Crystal & Symmetry & Case & Functional & Formation energy in BEEF-vdW [eV per atom] & Spread of the formation energy over BEEF-vdW's ensemble [eV per atom] & Spread of the energy above the mixture of its competing phases [meV per atom] & Share of the ensemble in which it lies below the mixture of its competing phases [%] \\
\hline
monoclinic Ta$_{4}$Si & P2$_{1}$/m & compare: mixture & BEEF-vdW & -0.338 & 0.094 & 8 & 3 \\